Calculated properties

Compound & Space group & Method & Remark & Total magnetic moment per formula unit [μB] \\
\hline
ScSeS & P-1 & r2SCAN+rVV10 & - & 0.00 \\
LaIrIn5 & P4/mmm & r2SCAN & - & 0.00 \\
BiHMnSr & P4/nmm & HSE06 & - & 0.00 \\
GeTi₃ & I4̄ & PBEsol & - & 0.00 \\
F₃InNi & Pm3̄m & r2SCAN & - & 0.00 \\
beta-Na₂S₂ & - & r2SCAN+rVV10 & - & 0.00 \\
Cs4Si4Te3Se7 & Cc & r2SCAN+rVV10 & - & 0.00 \\
PbFe2I6 & C2/m & r2SCAN+rVV10 & another spin order may be lower & 8.00 \\
Ba₂CoCu₂O₂SSe & Cmmm & r2SCAN & doubtful: the cell isn't fully relaxed; another spin order may be lower & 2.86 \\
Li₂MnNiO₈P₂ & P2₁/m & r2SCAN+U & - & 0.00 \\
Al₄Li₃Rh & R3m & r2SCAN & - & 0.00 \\
Be35IrO36 & P3m1 & r2SCAN & - & 0.00 \\